Simulation summary

Q: What does DFT (PBEsol) give for Co₄RhTa (F4̄3m) (remark: without LO-TO splitting)?
A: The top optical phonon is 387 cm⁻¹.

Q: What does DFT (PBEsol) give for Y2AgF8 (C2/m) (on the lattice of La2AgF8) (remark: without LO-TO splitting)?
A: The top optical phonon is 406 cm⁻¹.

Task: estimate the PET-OMAD-S (machine-learned potential) result for HgIr₇ (Fm3̄m) (remark: without LO-TO splitting).
Answer: top optical phonon 212 cm⁻¹

Q: What does r²SCAN+U give for Co2(OH)3Cl (C2/m) (remark: without LO-TO splitting)?
A: The top optical phonon is 3721 cm⁻¹.